BaLi4Sb2 in R-3m by PET-MAD-S 1.6 (machine-learned potential) → volume of the conventional unit cell (hexagonal axes) 520.2 Å³, number of atoms in the cell 21
Ba2PbTiO6 in P4mm by DFT-PBE → cell volume 149.1 Å³, number of atoms in the cell 10